Simulation summary

According to DFT (r2SCAN), orthorhombic ZnAlCrS4 (space group Imma) (at 300 K) has a κL along a of 15 W/m-K, a b-axis lattice thermal conductivity of 17 W/m-K and a c-axis lattice thermal conductivity of 16 W/m-K.
At the DFT (r2SCAN) level, NbSbO4 (space group Pna21) (at 600 K) shows a κL along a of 1.7 W/m-K, a b-axis lattice thermal conductivity of 1.2 W/m-K and a c-axis lattice thermal conductivity of 1.5 W/m-K.
At the r2SCAN+rVV10 level, triclinic P2TeO7 (space group P-1) (at 600 K) shows a κL along a of 1.5 W/m-K, a b-axis lattice thermal conductivity of 1.7 W/m-K and a c-axis lattice thermal conductivity of 1.3 W/m-K.
At the DFT (r2SCAN) level, orthorhombic copper cadmium germanium selenide (space group Pmn21) (at 300 K) shows a κL along a of 3.8 W/m-K, a b-axis lattice thermal conductivity of 3.0 W/m-K and a c-axis lattice thermal conductivity of 3.8 W/m-K.